- HfIn6Ti5 [Immm, no. 71]: DFT-r2SCAN ΔHf -0.3 eV atom⁻¹